Calculated properties

* Ba2MgTeO6 (space group P-3m1): HSE06 theoretical least direct gap 4.54 eV
* O60Sr20Ti20 glass, substitutional Cl on the O site, site-averaged: HSE06 (remark: this method failed its lab check; a learned potential made the glass) transition level above valence band (+1/0) 3.89 eV, transition level below conduction band (+1/0) 0.92 eV
* K2NiF4-type Rb2ZnF4: r²SCAN lowest optical phonon at the zone centre (negative if imaginary) 78.79 cm⁻¹, mean electronic relative permittivity 2.204, long-wavelength refractive index (mean over directions) 1.484, birefringence (extraordinary less ordinary index) -0.009
* (011)-oriented CaCN2 surface (space group Pnma), terminated by N over CaC: r²SCAN empty surface states below conduction bottom 0.35 eV, tensile surface stress averaged over directions 0.0 N/m